Calculated properties

Formula & Space group & Theory & Result \\
\hline
Ho2Au5F21 & P-1 & r2SCAN & conventional cell volume 827.7 Å³; number of formula units Z 2 \\
TiIrSi4 & R-3m & PBE & cell volume V (hexagonal axes) 285.8 Å³; number of formula units Z 3; volume per atom 15.88 Å³ \\